{"formula": "tetragonal CdCl4Cu2", "sg": "P-42m", "xc": "DFT (LDA)", "unit cell volume (Z = 1) [Å³]": 148.6}
{"formula": "hexagonal Ca2Ni3Zn", "sg": "P6_3/mmc", "xc": "DFT (r2SCAN)", "cell volume V (12 atoms) [Å³]": 191.8}
{"formula": "claudetite (arsenic trioxide)", "xc": "r2SCAN+D4", "unit-cell volume (Z = 4) [Å³]": 310.6}
{"formula": "rhombohedral Ba2LaO6Ta", "sg": "R-3", "xc": "DFT (r2SCAN)", "cell volume V (hexagonal axes, Z = 3) [Å³]": 485.9}
{"formula": "triclinic GeO8Si2Sn", "sg": "P-1", "xc": "DFT (r2SCAN)", "unit-cell volume [Å³]": 110.0, "number of formula units Z": 1}
{"formula": "rhombohedral BN5Si3", "sg": "R-3", "xc": "DFT (r2SCAN)", "unit cell volume (hexagonal axes) [Å³]": 1630, "number of formula units Z": 18}
{"formula": "tetragonal AcAgOS", "sg": "P4/nmm", "xc": "DFT (PBEsol)", "unit cell volume (8 atoms) [Å³]": 153.4}
{"formula": "tetragonal Hg5S3Se2", "sg": "I-4m2", "xc": "AM05", "unit cell volume (20 atoms) [Å³]": 543.0, "volume per atom [Å³]": 27.15}
{"formula": "VPd8Zn2", "sg": "C2/m", "xc": "DFT (r2SCAN)", "unit cell volume [Å³]": 319.7, "number of atoms in the cell": 22}
{"formula": "orthorhombic Mo2N3W", "sg": "Cmc2_1", "xc": "DFT (PBEsol)", "unit cell volume (Z = 4) [Å³]": 235.9}
{"formula": "orthorhombic SiTiZr", "sg": "Pnma", "xc": "MACE-MPA-0 (machine-learned potential)", "unit cell volume (12 atoms) [Å³]": 210.3}
{"formula": "trigonal HfN3TiZr", "sg": "P-3m1", "xc": "MS-PBEl", "volume of the unit cell (Z = 2) [Å³]": 133.2}